Calculated properties

According to r2SCAN meta-GGA, Li2CaLaF8 (space group I-4) has a convex hull distance ΔE_hull of 105 meV/atom, a cohesive energy E_c of 4.87 eV per atom, a DOS(E_F) of 0.79 per eV per atom, an unrenormalised electronic heat capacity coefficient of 22.3 mJ/(mol K²) and a theoretical density of 3.67 g/cc.
According to r2SCAN meta-GGA, zirconium-titanium-molybdenum-silicon amorphous alloy (45 at.% Zr, 20 at.% Ti, 6 at.% Mo and 29 at.% Si) (remark: a learned potential made the glass) has a Fermi-level density of states of 0.80 per eV per atom and a band-structure Sommerfeld coefficient γ_band of 2.3 ×10⁻⁴ k_B/K per atom.